Simulation summary

At the r2SCAN meta-GGA level, HfMoSb4 (Cm) shows a magnetic moment of 0.00 μB per formula unit. At the r2SCAN meta-GGA level, KTa8C8 (I4/mmm, #139) shows a total spin moment per formula unit of 0.00 μB. At the r²SCAN+rVV10 level, In2SbSe (I41/amd, #141) shows a total magnetic moment per formula unit of 0.00 μB. According to vdW-DF-cx, 1T-SnSe2 has a total magnetic moment of 0.00 μB/formula unit. According to r2SCAN meta-GGA, Be4BPS4 (R3m, #160) has a net moment per formula unit of 0.00 μB. According to r²SCAN+rVV10, Fr4SnPo2Se (C2/c, #15) has a M_tot per f.u. of 0.00 Bohr magnetons. At the r²SCAN+U level, Cu2MoO4 (C2/c, #15) shows a magnetic moment per formula unit of 0.00 μB. At the r²SCAN+rVV10 level, Na2BaSbH (P4/mbm, #127) shows a magnetic moment per formula unit of 0.00 μB. At the r2SCAN meta-GGA level, SiB2CS2 (P3m1, #156) shows a magnetic moment of 0.00 μB/formula unit. At the r²SCAN+rVV10 level, In4Bi3 (Cmcm, #63) shows a magnetic moment per formula unit of 0.00 μB. According to r²SCAN+U+rVV10, Co3(AsO4)2·8H2O (C2/m, #12) has a total spin moment of 3.00 μB per formula unit. At the vdW-DF2 level, low-temperature CrI3 shows a magnetic moment of 3.0 μB/formula unit. At the vdW-DF-cx level, ZrCo2Sn (I4/mmm, #139) (remark: another spin order may be lower) shows a total magnetic moment of 2.04 μB per formula unit. At the PBE+U level, LiSiVO5 (P21/m, #11) shows a magnetic moment per formula unit of 0.00 μB. According to r2SCAN meta-GGA, Mn4RuAl5 (Pmmm, #47) has a M_tot per f.u. of 0.00 Bohr magnetons. At the HSE06 hybrid DFT level, KTaF6 (R-3, #148) shows a total magnetic moment of 0.00 μB per formula unit. According to r2SCAN meta-GGA, Sc4Co2Sn5 (P2/m, #10) has a total magnetic moment of 0.00 μB per formula unit. According to r2SCAN meta-GGA, ZrMn5Al (Pnma, #62) has a total spin moment of 2.06 μB/formula unit. According to r2SCAN meta-GGA, ScTi3V4W4B8C4 (Amm2, #38) has a magnetic moment of 0.00 μB/formula unit. At the N12 level, K4CoP2 (R-3m, #166) (remark: another spin order may be lower) shows a total spin moment of 1.68 μB/formula unit. At the r2SCAN meta-GGA level, Cs2NiMnF6 (R-3m, #166) shows a magnetic moment of 5.0 μB/formula unit. According to MS1, Sc4MoIr3 (I4/mmm, #139) (remark: doubtful; another spin order may be lower) has a M_tot per f.u. of 1.82 Bohr magnetons. According to r2SCAN meta-GGA, VCuI2F (C2/m, #12) has a total spin moment per formula unit of 0.00 μB. According to r2SCAN meta-GGA, Fe5AlS8 (R-3m, #166) has a magnetic moment of 2.98 μB/formula unit. According to r²SCAN+rVV10, CsTiBr3 (P63/mmc, #194) has a magnetic moment of 0.00 μB per formula unit. According to DFT-LDA, Cr4HfVC4 (C2/m) has a total magnetic moment of 0.00 μB per formula unit. According to vdW-DF2, MnHfF6 (P-1, #2) has a magnetic moment of 0.00 μB per formula unit. At the r²SCAN+rVV10 level, NaMn3I8 (R-3m, #166) shows a total magnetic moment of 14.00 μB/formula unit. At the PBE0 level, rutile RuO2 (remark: in its own antiferromagnetic order) shows a total magnetic moment of 0.00 μB per formula unit. According to DFT (PBE), CsCl-type HoRh (remark: 4f moments left out) has a total magnetic moment of 0.00 μB per formula unit. At the r2SCAN meta-GGA level, Fe2AgAl3 (P4/mmm) (remark: other calculations of this phase find no net moment) shows a magnetic moment of 1.01 μB per formula unit. At the HSE06 hybrid DFT level, Ca5VO6 (C2/m) (remark: not the ground state) shows a total magnetic moment per formula unit of 3.0 μB.